At the band alignment in G0W0 (on r2SCAN's bands) level, a (100) slab of TlLiO<sub>2</sub> [I4<sub>1</sub>/amd] (against: TiO2) (remark: about 0.5 eV less on a face of like energy) shows a G0W0 conduction band offset at the most stable surface relative to rutile TiO<sub>2</sub> of 0.12 eV.